Hg5Te4S [R3m] by r2SCAN+rVV10 -> shear modulus of elasticity 12.0 GPa, Young's modulus 33.0 GPa, Poisson's ratio (μ) 0.38, crystallographic density D_x 7.81 g cm⁻³, bulk modulus (K) 44.9 GPa, Ranganathan–Ostoja-Starzewski anisotropy index 2.0
Nb4SiB [P4/mcc] by r2SCAN meta-GGA -> shear modulus of elasticity 135 GPa, Young's modulus 335 GPa, Poisson's ratio (μ) 0.24, crystallographic density D_x 7.58 g cm⁻³, bulk modulus (K) 213 GPa, Ranganathan–Ostoja-Starzewski anisotropy index 0.12
Y2Be2O5 [C2/c] by r2SCAN meta-GGA -> shear modulus of elasticity 97 GPa, Young's modulus 243 GPa
Pt4YCa3 [I4/mmm] by r2SCAN meta-GGA -> shear modulus of elasticity 35.3 GPa, Young's modulus 92.9 GPa, Poisson's ratio (μ) 0.32, crystallographic density D_x 9.83 g cm⁻³, bulk modulus (K) 84.6 GPa, Ranganathan–Ostoja-Starzewski anisotropy index 0.02
Zn2NbTi [P4/mmm] by r2SCAN meta-GGA -> shear modulus of elasticity 65.7 GPa, Young's modulus 169 GPa, Poisson's ratio (μ) 0.29, crystallographic density D_x 7.28 g cm⁻³, bulk modulus (K) 134 GPa, Ranganathan–Ostoja-Starzewski anisotropy index 1.4
Rh4MgGe6 [I-42m] by r2SCAN meta-GGA -> shear modulus of elasticity 68.4 GPa, Young's modulus 177 GPa, Poisson's ratio (μ) 0.30, crystallographic density D_x 7.72 g cm⁻³, bulk modulus (K) 144 GPa, Ranganathan–Ostoja-Starzewski anisotropy index 0.27
Cu2RuMgY4 [R-3m] by r2SCAN meta-GGA -> shear modulus of elasticity 26.3 GPa, Young's modulus 70.0 GPa, Poisson's ratio (μ) 0.33, crystallographic density D_x 5.72 g cm⁻³, bulk modulus (K) 69.8 GPa, Ranganathan–Ostoja-Starzewski anisotropy index 0.23
Sc3Y2 [I4/mmm] by r2SCAN meta-GGA -> shear modulus of elasticity 28.6 GPa, Young's modulus 71.1 GPa, Poisson's ratio (μ) 0.24, crystallographic density D_x 3.62 g cm⁻³, bulk modulus (K) 46.2 GPa, Ranganathan–Ostoja-Starzewski anisotropy index 0.99
Pt3Sr4Si [Pmm2] by r2SCAN meta-GGA -> shear modulus of elasticity 20.2 GPa, Young's modulus 53.3 GPa, Poisson's ratio (μ) 0.32, crystallographic density D_x 7.26 g cm⁻³, bulk modulus (K) 48.7 GPa, Ranganathan–Ostoja-Starzewski anisotropy index 0.17
ZnSc6P2S3 [C2/m] by r2SCAN meta-GGA -> shear modulus of elasticity 53.2 GPa, Young's modulus 134 GPa, Poisson's ratio (μ) 0.26, crystallographic density D_x 3.69 g cm⁻³, bulk modulus (K) 94.8 GPa, Ranganathan–Ostoja-Starzewski anisotropy index 1.1
La4YCu5 [P4/mmm] by r2SCAN meta-GGA -> shear modulus of elasticity 23.5 GPa, Young's modulus 62.3 GPa, Poisson's ratio (μ) 0.33, crystallographic density D_x 6.79 g cm⁻³, bulk modulus (K) 59.4 GPa, Ranganathan–Ostoja-Starzewski anisotropy index 0.02
SnCo2FeN [P4/mmm] by r2SCAN meta-GGA -> shear modulus of elasticity 87.7 GPa, Young's modulus 227 GPa, Poisson's ratio (μ) 0.30, crystallographic density D_x 8.88 g cm⁻³, bulk modulus (K) 185 GPa, Ranganathan–Ostoja-Starzewski anisotropy index 0.22